Calculations on Th(AsO4)F (space group C2/m) with r2SCAN meta-GGA yield a valence-band separation E$_{v1}$ − E$_{v2}$ of 0.17 eV.
Calculations on BeHg$_2$ZnTe$_4$ (space group Pmm2) with r2SCAN meta-GGA yield a softest optical mode frequency at q = 0 (negative if unstable) of 25.49 cm^-1.
With r2SCAN meta-GGA, we obtain for U2FeAl20 (space group I-42m) a mean atoms-in-molecules (AIM) charge on U of 0.60 e and a mean atoms-in-molecules (AIM) charge on Al of 0.24 e.
With r2SCAN meta-GGA, we obtain for CoSi$_3$P$_3$ (100) (space group P2$_1$) (terminated by half a plane of Si, with 2 P, Si and Si beneath, from the bulk band edges) a surface electron affinity χ of 4.0 eV.
Calculations on a S substitutional on F (S$_\text{F}$) in BaSb$_2$F$_{12}$ (space group P$\bar{1}$) (site 2i at 0.24 0.4 0.55) with HSE06 hybrid DFT (remark: further charges may be stable) yield a (0/-) level relative to the valence band maximum of 5.87 eV and a (0/-) level's depth below the conduction band minimum of 1.52 eV.
Calculations on LaSn (space group Cmcm) with r2SCAN meta-GGA yield a Tc with μ* = 0.10 of 0.28 K and a Tc with μ* = 0.16 of 0.00 K.
Calculations on YPd$_7$Cu$_5$ (space group Imm2) with r2SCAN meta-GGA yield a Fermi-level DOS projected onto Y 4d orbitals (per eV per Y atom) of 0.27, a Fermi-level DOS projected onto Pd 4d orbitals (per eV per Pd atom) of 0.21 and a Fermi-level DOS projected onto Cu 3d orbitals (per eV per Cu atom) of 0.088.
Calculations on C on N's site in SrWON2 (space group P1) (site 1a at 1.0 0.03 0.5) with r2SCAN with HSE06 band edges yield a (0/-) level relative to the valence band maximum of 0.70 eV and a (0/-) level's depth below the conduction band minimum of 0.71 eV.
Calculations on LiPbPuO$_5$ (space group C2/c) with r2SCAN shifted to the HSE06 gap yield a principal refractive index at 589 nm (49° from a) of 2.27, a refractive index n$_b$ at 589 nm of 2.40 and a n at 589 nm along the indicatrix axis 23° from the crystallographic c axis of 2.43.
With GGA-PBEsol, we obtain for HgZn5S5Se (space group P3m1) (-1.6% uniaxial strain along [0001]) a median photon energy hν for optical transitions of 5.624 eV, a strain energy E$_s$ of 2.070 meV per atom and a uniaxial stress (tension positive) of -1.822 GPa.
Calculations on a ZnF$_2$(100) (P4$_2$/mnm)/Ga$_2$AsP(100) (P$\bar{4}$m2) [zincblende (110)] junction with r2SCAN+rVV10 yield a W$_{sep}$ of 1.00 J/m², a shortest nearest-neighbor distance across the interface of 1.90 angstrom and an interface dipole Δ of 0.97 eV.
Calculations on Ca$_3$InP$_3$ (space group Pnma) with r2SCAN+SOC yield an intrinsic carrier conc. (T = 600 K) of 1.4e+14 cm^-3 and an intrinsic carrier conc. (T = 900 K) of 2.1e+16 cm^-3.
Calculations on Pb2Y4N3 (space group R-3m) with r2SCAN meta-GGA yield a heat of formation of -1.4 eV atom⁻¹.
With r2SCAN+rVV10, we obtain for a Co$_2$MnSi(211) (Fm$\bar{3}$m)/Y$_2$SiO$_5$(11$\bar{1}$) (C2/c) junction a shortest nearest-neighbor distance across the interface of 1.97 angstrom and an interface dipole Δ of 1.46 eV.
With r2SCAN meta-GGA, we obtain for Sc2ZrZn9 (space group R-3m) an electronic density of states at the Fermi level N(E$_F$) of 0.53 per eV per atom.
With HSE06+BSE, we obtain for Li$_2$TaBiO$_6$ (space group R3) (+1.5% shear strain between [0001] and [11-20]) a lowest direct exciton binding energy of 0.452 eV, a power reflection coefficient at 589 nm of 19.03 % and a n(589 nm) of 2.548.
With r2SCAN meta-GGA, we obtain for Ni12Zn3Al (space group P4/mmm) a modulus of rigidity (G) of 83.3 GPa, a Young's modulus (Y) of 219 GPa, a Poisson's ratio σ of 0.31, a crystal density of 8.75 g/cm3, a bulk modulus of 195 GPa and a universal anisotropy index (5G_V/G$_R$ + K$_V$/K$_R$ − 6) of 1.7.
With PET-OMat-S (machine-learned potential), we obtain for Ba$_3$Hf$_2$S$_7$ (space group I4/mmm) a heat of formation of -1.9 eV atom⁻¹.
With r2SCAN meta-GGA, we obtain for layered perovskite Sr$_2$RuO$_4$ (101) (space group I4/mmm) (terminated by half a plane of O, with Sr beneath) a directionally averaged tensile surface stress of 0.3 N/m.
Calculations on the Si self-interstitial (Si$_\text{i}$) in 21R-SiC with r2SCAN with HSE06 band edges (remark: further charges may be stable) yield a (4+/2+) level relative to the valence band maximum of 1.23 eV, a (4+/2+) level's depth below the conduction band minimum of 1.50 eV, a (2+/0) level relative to the valence band maximum of 2.42 eV and a (2+/0) level's depth below the conduction band minimum of 0.32 eV.
With r2SCAN meta-GGA, we obtain for ZnIn$_8$Bi$_2$ (space group Immm) a reflectivity (450 nm) of 81 %, a reflectivity (550 nm) of 82 %, a reflectivity (633 nm) of 83 % and a reflectivity (650 nm) of 83 %.
Calculations on ordered CoGa$_{0.5}$Al$_{0.5}$ (space group P4/mmm) with r2SCAN meta-GGA yield a maximum on-site magnetic moment of 0.64 μB, a saturation magnetization of 0.00 T, an absolute spin polarisation at the Fermi level of 0.00 % and an energy of the lowest non-ferromagnetic order relative to the ferromagnetic state of -34 meV per magnetic atom.
Calculations on holes in BaCu$_2$P$_2$S$_6$ (space group P$\bar{1}$) with HSE06+SOC yield a (PF/τ)_max (300 K) of 11 ×10¹⁰ W/(m K² s), a (PF/τ)_max (600 K) of 20 ×10¹⁰ W/(m K² s) and a (PF/τ)_max (900 K) of 25 ×10¹⁰ W/(m K² s).
With r2SCAN meta-GGA, we obtain for Ca$_3$Ag$_2$Au$_4$ (space group C2/m) a reflectivity (450 nm) of 58 %, a reflectivity (550 nm) of 62 %, a reflectivity (633 nm) of 58 % and a reflectivity (650 nm) of 57 %.